DFT results

Au3Sr4Sb (I4/mmm), +2% biaxial strain parallel to (001) | BLYP | density of states within about 0.2 eV of the Fermi energy 0.579 states/eV per atom
C8H14CuN4O6 (P2_1) | r2SCAN+rVV10 | magnetization M 0.03 μB per atom
ReSrBa2O6 (R-3) | DFT-r2SCAN | opposite-spin valence band edge below the VBM 2.58 eV | opposite-spin conduction band edge above the CBM 0.11 eV
Cr3Li3SiO8 (R-3m) | r2SCAN+U | maximum spin moment within an atomic sphere 2.42 Bohr magnetons
Cu5Ga (Cmmm), -1% biaxial strain in the (001) plane | PET-OMat-S (machine-learned potential) | lowest optical phonon frequency at Γ (imaginary shown as negative) 128.2 1/cm
VPt (Cmmm) | DFT-HSE06 | density of states within about 0.2 eV of the Fermi energy 0.566 states/eV per atom | mean carrier speed at the Fermi energy 4.204 10⁵ m/s
IrAcH4 (C2/c) | r2SCAN shifted to the HSE06 gap with spin–orbit coupling | refractive index at 589 nm for light polarized at 36° to a 2.93 | n_b(589 nm) 3.11 | n at 589 nm along the indicatrix axis 21° from the crystallographic c axis 4.10
PaS2Br2 (C2/m) | r2SCAN+rVV10 | magnitude of the spin contribution to the protactinium magnetic moment in the presence of SOC 0.79 Bohr magnetons | total spin moment (SOC included) 0.93 μB per formula unit
BiAu2BaSb (P4/nmm) | r2SCAN+rVV10 | formation energy -0.64 eV/atom
ZnGa4Al4 (I4/mmm) | DFT-r2SCAN | spectral reflectance R(λ) at 450 nm 92 % | spectral reflectance R(λ) at 550 nm 92 % | spectral reflectance R(λ) at 633 nm 92 % | spectral reflectance R(λ) at 650 nm 92 %
SrPd4P2 (P42/mnm) | DFT-r2SCAN | rms Fermi velocity 0.44 ×10⁶ m/s | logarithmic average phonon frequency ω_log 13 meV | Allen–Dynes root-mean-square phonon frequency ω_2 18 meV | electron-phonon coupling constant λ times mean square phonon energy 150 meV² | λ-weighted median phonon energy 13 meV | phonon cutoff energy 42 meV
FeMn5MgO12 (P1) | r2SCAN+U+rVV10 | electron occupation of the 3d subshell per manganese atom 4.8 | VBM-referenced center of mass of the occupied Mn 3d partial DOS -4.62 eV | electron occupation of the 3d subshell per iron atom 5.6 | VBM-referenced center of mass of the occupied Fe 3d partial DOS -6.37 eV | electron occupation of the 2p subshell per oxygen atom 5.0 | VBM-referenced center of mass of the occupied O 2p partial DOS -3.83 eV
NASICON-type SrMo2P3O12 | DFT-r2SCAN | formation energy -2.43 eV/atom
cubic Ta2CaO6 | DFT-r2SCAN | magnetization M 0.00 μB per atom
CaS2C2N2 (C2/c), T = 300 K | DFT-r2SCAN | third- to second-order force ratio F_3/F_2 in percent at classical thermal displacements 17
In5Bi3S12 (C2/m), Sn-for-Bi substitution, lattice site 4i, frac. coords [0.45, 0, 0.29] | DFT-HSE06 | transition level ε(+/-) measured from the VBM 0.83 eV | transition level ε(+/-) measured down from the CBM 1.26 eV
cubic LaPt2(110) on an orthorhombic YF3(010) substrate | r2SCAN+rVV10 (remark: this method failed a lab check: work of separation) | work of separation (WoS) 0.75 J/m^2
EuMg2Ag4 (I4/mmm) | SevenNet-0 (machine-learned potential) | formation energy -0.27 eV/atom
Ir5LaSi2 (Immm) | DFT-r2SCAN | lightness (L*) 78 | a* coordinate in CIELAB color space 0.00 | CIE b* 3 | C* 3
AlPd2Ca6 (Immm) | DFT-r2SCAN | minimum palladium–aluminum bond distance d_min 2.69 Å | minimum calcium–palladium bond distance d_min 2.87 Å | shortest Pd–Pd bond length 2.91 Å | minimum calcium–aluminum bond distance d_min 3.31 Å
cubic KMgF3(100)/cubic SnF3(100) heterointerface | r2SCAN+rVV10 with HSE06 band edges | valence band offset ΔE_v (positive if lower in SnF3) -1.59 eV | conduction band offset ΔE_c (positive if lower in SnF3) 4.24 eV
RhBa6N (C2/m) | r2SCAN+rVV10 | Rh quadrupolar asymmetry parameter η_Q 0.96 | N quadrupolar asymmetry parameter η_Q 0.76
ZnAl2Te4 (I-4), interstitial Te, in the growth that favours it most | r2SCAN+rVV10 with HSE06 band edges | ΔE_f(q = -2) with the Fermi energy at the VBM 6.88 eV
Ce3Si2S8I (C2/c) | DFT-r2SCAN | minimum silicon–sulfur bond distance d_min 2.11 Å | minimum cerium–sulfur bond distance d_min 2.92 Å | minimum cerium–iodine bond distance d_min 3.30 Å